formula & symmetry & system & functional & remark & result \\
\hline
Bi$_{2}$TbO$_{4}$Br & P4/mmm, no. 123 & (001)-oriented surface, terminated by a half layer of Br over Bi, from the bulk band edges & HSE & 4f levels left out & surface ionisation energy 7.4 eV \\
Ce3BiTe2 & P-3m1 & - & r²SCAN+rVV10 & - & D$_{calc}$ 7.25 g cm⁻³; energy relative to competing phases 4 meV per atom; energy of cohesion 4.95 eV atom⁻¹ \\
chalcopyrite ZnGeAs$_{2}$ & I-42d, no. 122 & missing As atom (v$_\text{As}$), growth conditions giving the lowest defect formation energy & r²SCAN with HSE06 band edges & further charges may be stable & formation energy ΔE$_{f}$ with the Fermi level at the center of the bandgap 1.74 eV \\
Rb$_{2}$TeSe$_{2}$ & Cmc2$_{1}$, no. 36 & - & HSE06 with spin–orbit coupling & - & σ$_{a}$/τ (undoped, 900 K) 0.0035 ×10¹⁸ per Ω m s; intrinsic electrical conductivity in the b direction divided by the relaxation time at 900 K 0.00025 ×10¹⁸ per Ω m s; σ$_{c}$/τ (undoped, 900 K) 0.0023 ×10¹⁸ per Ω m s \\
Pb$_{4}$LiK$_{2}$Rb & Cmcm, no. 63 & - & r²SCAN & - & energy above hull (E$_{hull}$) 0.0 meV per atom; energy of cohesion 2.29 eV atom⁻¹; D$_{calc}$ 5.56 g cm⁻³; SOC-corrected formation energy -0.401 eV atom⁻¹ \\
HfMgAs$_{2}$ & - & (11-20)-oriented film, with a thickness of about 8 Å, orientation given in the ordered crystal's own axes & r²SCAN & - & calculated band gap E$_{g}$ 0.2 eV \\
RbNbOI4 & C2 & - & r²SCAN+rVV10 & - & hole density-of-states effective mass 3.3 m_e; effective density of states in the valence band at room temperature 1.5e+20 cm^-3; VB1–VB2 splitting 0.16 eV \\
Co3Mn3Nb2O16 & P1 & - & r²SCAN+U shifted to the HSE06 gap & - & calculated absorption edge offset above E$_{g}$ 0.11 eV; threshold energy for direct absorption of 10 per micrometer 3.17 eV; linear absorption coefficient (direct transitions, 589 nm) 0.00 per μm; photovoltaic efficiency limit of a 0.5 μm film from direct optical transitions 8.7 % \\
Fe$_{9}$Sc$_{2}$La & R-3m, no. 166 & - & r²SCAN & - & occupation n_5d per La atom 2.8; band center ε_5d − E$_{F}$ of occupied La states -2.43 eV; occupation n_4f per La atom 0.2; band center ε_4f − E$_{F}$ of occupied La states -1.50 eV; occupation n_3d per Sc atom 1.9; band center ε_3d − E$_{F}$ of occupied Sc states -1.47 eV \\
MoEuO$_{4}$F & P2$_{1}$/c, no. 14 & - & r²SCAN & - & occupation n_2p per O atom 4.7; occupied O 2p band centre relative to the VBM -2.04 eV; occupation n_2p per F atom 5.5; occupied F 2p band centre relative to the VBM -2.56 eV \\
TlCm3O6 & Cmc21 & - & r²SCAN & - & energy above hull (E$_{hull}$) 7 meV per atom; energy of cohesion 5.87 eV atom⁻¹; D$_{calc}$ 11.26 g cm⁻³; total moment μ$_{tot}$ 0.00 μB per formula unit; SOC-corrected formation energy -2.797 eV atom⁻¹ \\
WMnB & P4/mbm, no. 127 & - & PBEsol+DMFT & - & calculated band gap E$_{g}$ 0.0 eV \\